DFT results

formula	space group	theory	remark	result
orthorhombic YW$_{15}$Rh$_{48}$	Fmm2, orthorhombic	r²SCAN	-	volume of the unit cell 3622 Å³; number of atoms in the cell 256
monoclinic WTa$_{2}$S$_{5}$Te	Cm, monoclinic	r2SCAN+D3(BJ)	-	volume of the unit cell (Z = 2) 367.8 Å³; volume per atom 20.43 Å³
orthorhombic ZnSbI	Cmcm, orthorhombic	PET-OMAD-S+D3(BJ) (machine-learned potential)	-	volume of the unit cell 372.4 Å³; number of atoms in the cell 12
InAl2P2As	P3m1	GFN1-xTB (tight binding)	-	volume of the unit cell (6 atoms) 138.4 Å³
triclinic KCrVO$_{6}$	P$\bar{1}$, triclinic	r2SCAN+rVV10	-	volume of the unit cell 245.0 Å³; number of formula units Z 2
orthorhombic MoAl	Cmcm, orthorhombic	AM05	-	volume of the unit cell (8 atoms) 119.2 Å³
tetragonal V$_{2}$AuGe	P4, tetragonal	r²SCAN	-	volume of the unit cell (Z = 18) 1095 Å³
YTaB4	P6/mmm	r²SCAN	-	volume of the unit cell (6 atoms) 61.98 Å³
Fe2Mn	Immm	MACE-MPA-0 (machine-learned potential)	not the ground state	volume of the unit cell 63.97 Å³; number of atoms in the cell 6; volume per atom 10.66 Å³
orthorhombic GeSc$_{2}$S$_{2}$Te$_{2}$	Imm2, orthorhombic	PET-OMAD-S (machine-learned potential)	-	volume of the unit cell (Z = 2) 336.3 Å³
tetragonal Hf$_{2}$InGe	P4/mmm, tetragonal	r²SCAN	-	volume of the unit cell (4 atoms) 78.75 Å³
Zn2SSe	R3m	PBEsol	-	volume of the unit cell (hexagonal axes) 249.5 Å³; number of atoms in the cell 12
trigonal zirconium diselenide (ZrSe$_{2}$)	P$\bar{3}$m1, trigonal	PBE+D3(BJ)	doubtful	volume of the unit cell (Z = 1) 72.93 Å³
tetragonal GeZrO$_{3}$	P4mm, tetragonal	AM05	-	volume of the unit cell (5 atoms) 69.62 Å³; volume per atom 13.92 Å³
hexagonal In$_{2}$CO$_{3}$	P6$_{3}$/mcm, hexagonal	MACE-MPA-0 (machine-learned potential)	-	volume of the unit cell 198.8 Å³; number of atoms in the cell 12; volume per atom 16.57 Å³
monoclinic Bi$_{2}$Sb$_{2}$SeTe$_{5}$	P2/m, monoclinic	r2SCAN+D3(BJ)	-	volume of the unit cell 328.9 Å³; number of atoms in the cell 10
monoclinic Zr$_{6}$Al$_{3}$CN$_{2}$	C2/m, monoclinic	AM05	-	volume of the unit cell (24 atoms) 392.8 Å³
orthorhombic V$_{4}$ZnAlC$_{2}$	Amm2, orthorhombic	MACE-MPA-0 (machine-learned potential)	-	volume of the unit cell 195.4 Å³; number of formula units Z 2
tetragonal Pt$_{3}$Ga$_{5}$As	I$\bar{4}$m2, tetragonal	PBEsol	-	volume of the unit cell (18 atoms) 316.3 Å³; volume per atom 17.57 Å³
orthorhombic HfCuZn	Immm, orthorhombic	PET-OMAD-S (machine-learned potential)	-	volume of the unit cell (12 atoms) 182.8 Å³
monoclinic ScInNb$_{2}$S$_{8}$	P2, monoclinic	MACE-MPA-0+D3(BJ) (machine-learned potential)	-	volume of the unit cell 244.2 Å³; number of atoms in the cell 12; volume per atom 20.35 Å³
tetragonal WTiGeSi$_{3}$	P4/mmm, tetragonal	r²SCAN	-	volume of the unit cell 169.3 Å³; number of formula units Z 2
orthorhombic Mg$_{3}$B$_{2}$S$_{6}$	Pnnm, orthorhombic	PBE	-	volume of the unit cell (Z = 2) 408.5 Å³
orthorhombic CaLaAg$_{4}$	Imm2, orthorhombic	r²SCAN	-	volume of the unit cell 285.2 Å³; number of formula units Z 2
NaCl-type mercury sulfide	-	r²SCAN	-	volume of the unit cell (8 atoms) 169.1 Å³
LaTeF	P4/nmm	r²SCAN	-	volume of the unit cell (6 atoms) 141.9 Å³; volume per atom 23.64 Å³
Co2In3AgCu4	Amm2	MACE-MPA-0 (machine-learned potential)	-	volume of the unit cell 313.7 Å³; number of formula units Z 2
tetragonal CuHg$_{2}$BS$_{4}$	I$\bar{4}$, tetragonal	r²SCAN	-	volume of the unit cell (Z = 2) 308.2 Å³
monoclinic LiCuCo$_{2}$O$_{4}$	C2/m, monoclinic	PBEsol	-	volume of the unit cell 155.2 Å³; number of atoms in the cell 16
orthorhombic Sr$_{3}$ZnCuO$_{5}$	Imm2, orthorhombic	MACE-MPA-0 (machine-learned potential)	-	volume of the unit cell (20 atoms) 292.7 Å³
rhombohedral Ti$_{7}$Sn$_{4}$	R$\bar{3}$m, rhombohedral	r²SCAN	-	volume of the unit cell (hexagonal axes, Z = 3) 624.9 Å³
rock-salt hafnium nitride	Fm$\bar{3}$m, cubic	LDA	-	volume of the unit cell 89.19 Å³; number of atoms in the cell 8; volume per atom 11.15 Å³